Calculated properties

HSE06 predicts that Fe3Al in Fm-3m has a magnetic moment of 8.72 μB per formula unit.

r²SCAN predicts that UAl4 in Imma has a magnetic moment of 0.00 μB/formula unit.

r²SCAN gives cubic Cs1 O6 Pt2 in Fd-3m (remark: the magnetic order is undecided) a total spin moment of 3.00 μB/formula unit.

HISS gives monoclinic Ba1 Gd2 Te3 in C2/m a total spin moment per formula unit of 0.00 μB.

r²SCAN predicts that α-cuprous tetrachloroaluminate has a net moment of 0.00 μB/formula unit.

r²SCAN+U predicts that beta-BiFeO3 in Pnma has a total magnetic moment per formula unit of 0.00 μB.

r²SCAN gives monoclinic Cu1 F2 Mg1 O1 in Cc a total moment μ_tot of 0.00 μB per formula unit.

r²SCAN+U predicts that monoclinic iron dioxide in C2/m has a net magnetic moment of 0.00 μB/formula unit.

r²SCAN predicts that FeBe4Si in F-43m has a total spin moment of 0.00 μB per formula unit.

r²SCAN gives tetragonal Co1 Fe1 O6 Sr2 in I4/mmm a total magnetic moment of 6.99 μB per formula unit.

HSEsol predicts that monoclinic Al1 Rb1 S1 Te1 in Cc has a magnetic moment of 0.00 μB/formula unit.

LDA predicts that O'3-sodium nickel dioxide (remark: other calculations of this phase find no net moment) has a net magnetic moment of 1.00 μB/formula unit.

PBEsol predicts that orthorhombic iron monoaluminide in Imma (remark: other calculations of this phase find no net moment) has a total spin moment of 1.64 μB/formula unit.

vdW-DF-cx gives triclinic B1 Cl1 O3 Si1 in P-1 a magnetic moment of 0.00 μB/formula unit.

PW91 predicts that orthorhombic Fe3 Ni5 in Pmm2 (remark: another spin order may be lower) has a magnetic moment per formula unit of 10.96 μB.

r²SCAN gives monoclinic Fe5 Ge1 Rh6 in P2/m a total magnetization per formula unit of 21.21 μ_B.

TASK predicts that tetragonal Bi1 Mn2 Pd12 Sb1 in I4/mmm (remark: another spin order may be lower) has a total magnetic moment per formula unit of 10.09 μB.

r²SCAN gives B2 GdCd a total spin moment of 7.83 μB/formula unit.

LDA gives Mn2Pt10AsP in I4/mmm (remark: another spin order may be lower) a magnetic moment per formula unit of 8.84 μB.

HSE06 predicts that KTlO2 in R-3m has a total magnetization per formula unit of 0.00 μ_B.

r²SCAN predicts that hexagonal Al3 Pt1 Zr2 in P6_3/mmc has a magnetic moment of 0.00 μB/formula unit.

PBEsol+SOC gives tetragonal Ge1 In1 Mn2 in P4/mmm (remark: another spin order may be lower) a total magnetic moment of 3.77 μB per formula unit.

PBEsol gives monoclinic Fe1 Mn3 Ni4 in P2/m (remark: another spin order may be lower) a magnetic moment of 16.01 μB per formula unit.

r²SCAN predicts that Sr3P2 in Pnma has a net magnetic moment of 0.00 μB/formula unit.